DFT results

With r2SCAN meta-GGA, we obtain for Hf2Ni2Cu in P4/mbm a plasma frequency of 4.33 eV, a rms Fermi velocity of 4.18 ×10⁵ m/s, a resistivity times mean free path of 11.6 ×10⁻¹⁶ Ω m², a lowest plasma frequency of 3.80 eV, a highest plasma frequency of 5.23 eV and a resistivity times mean free path along best axis of 8.13 ×10⁻¹⁶ Ω m².
With r2SCAN meta-GGA, we obtain for lutetium platinum silicide (Lu2PtSi) in Amm2, no. 38 a plasma frequency of 3.29 eV, a rms Fermi velocity of 3.90 ×10⁵ m/s, a resistivity times mean free path of 19.0 ×10⁻¹⁶ Ω m², a lowest plasma frequency of 2.14 eV, a highest plasma frequency of 4.40 eV and a resistivity times mean free path along best axis of 11.4 ×10⁻¹⁶ Ω m².
Calculations on intermetallic PuIn3 in Pm-3m, no. 221 with r2SCAN meta-GGA yield a plasma frequency of 2.87 eV, a rms Fermi velocity of 3.59 ×10⁵ m/s and a resistivity times mean free path of 23.7 ×10⁻¹⁶ Ω m².
With r2SCAN meta-GGA, we obtain for GdRhIn2 in Cmcm a plasma frequency of 4.11 eV, a rms Fermi velocity of 5.40 ×10⁵ m/s, a resistivity times mean free path of 16.5 ×10⁻¹⁶ Ω m², a lowest plasma frequency of 4.06 eV, a highest plasma frequency of 4.15 eV and a resistivity times mean free path along best axis of 15.5 ×10⁻¹⁶ Ω m².
With r2SCAN+rVV10, we obtain for barium palladium antimonide (Ba6PdSb2) in P-62m, no. 189 a plasma frequency of 1.73 eV, a rms Fermi velocity of 2.28 ×10⁵ m/s, a resistivity times mean free path of 40.7 ×10⁻¹⁶ Ω m², a lowest plasma frequency of 1.69 eV, a highest plasma frequency of 1.83 eV and a resistivity times mean free path along best axis of 35.5 ×10⁻¹⁶ Ω m².
With r2SCAN meta-GGA, we obtain for URh6Pb in P4/mmm a plasma frequency of 4.15 eV, a rms Fermi velocity of 3.71 ×10⁵ m/s, a resistivity times mean free path of 11.0 ×10⁻¹⁶ Ω m², a lowest plasma frequency of 4.14 eV, a highest plasma frequency of 4.15 eV and a resistivity times mean free path along best axis of 11.0 ×10⁻¹⁶ Ω m².
With r2SCAN meta-GGA, we obtain for intermetallic Gd3Pt2In3 in P-62m, no. 189 a plasma frequency of 2.78 eV, a rms Fermi velocity of 3.44 ×10⁵ m/s, a resistivity times mean free path of 25.2 ×10⁻¹⁶ Ω m², a lowest plasma frequency of 2.11 eV, a highest plasma frequency of 3.78 eV and a resistivity times mean free path along best axis of 15.1 ×10⁻¹⁶ Ω m².
With r2SCAN meta-GGA, we obtain for intermetallic SrCaGa2Sn2 in P63/mmc, no. 194 a plasma frequency of 1.47 eV, a rms Fermi velocity of 4.80 ×10⁵ m/s, a resistivity times mean free path of 117 ×10⁻¹⁶ Ω m², a lowest plasma frequency of 1.41 eV, a highest plasma frequency of 1.58 eV and a resistivity times mean free path along best axis of 111 ×10⁻¹⁶ Ω m².
Calculations on intermetallic ZrRuRhPt in Pmmm, no. 47 with r2SCAN meta-GGA yield a plasma frequency of 5.85 eV, a rms Fermi velocity of 4.77 ×10⁵ m/s, a resistivity times mean free path of 7.61 ×10⁻¹⁶ Ω m², a lowest plasma frequency of 5.54 eV, a highest plasma frequency of 6.22 eV and a resistivity times mean free path along best axis of 7.18 ×10⁻¹⁶ Ω m².
Calculations on CaLa2Sn5 in Cmcm with r2SCAN meta-GGA yield a plasma frequency of 2.21 eV, a rms Fermi velocity of 3.40 ×10⁵ m/s, a resistivity times mean free path of 37.5 ×10⁻¹⁶ Ω m², a lowest plasma frequency of 2.18 eV, a highest plasma frequency of 2.23 eV and a resistivity times mean free path along best axis of 37.0 ×10⁻¹⁶ Ω m².
Calculations on EuPd3 in Pm-3m with r2SCAN meta-GGA yield a plasma frequency of 2.83 eV, a rms Fermi velocity of 1.70 ×10⁵ m/s and a resistivity times mean free path of 15.0 ×10⁻¹⁶ Ω m².
With r2SCAN+rVV10, we obtain for Er6MnBi2 in P-62m a plasma frequency of 1.61 eV, a rms Fermi velocity of 2.70 ×10⁵ m/s, a resistivity times mean free path of 57.2 ×10⁻¹⁶ Ω m², a lowest plasma frequency of 1.30 eV, a highest plasma frequency of 2.09 eV and a resistivity times mean free path along best axis of 37.0 ×10⁻¹⁶ Ω m².